Calculated properties

## (310) Ni4Si3 surface [I-43d], spin polarisation off
r2SCAN results
remark: perhaps lowered by a distortion
surface energy: 1.1 J/m²

## (11-1) MgB10H8 surface [C2/c]
r2SCAN results
remark: may be polar
surface energy: 0.5 J/m²

## (113) MnFe4 surface [Fmmm]
r2SCAN results
surface energy: 2.3 J/m²

## (10-10) D019 Fe3Ga surface, 13.2 Å thick layer
GAM results
remark: doubtful: it includes the strain energy of another functional's geometry
surface energy: 2.0 J/m²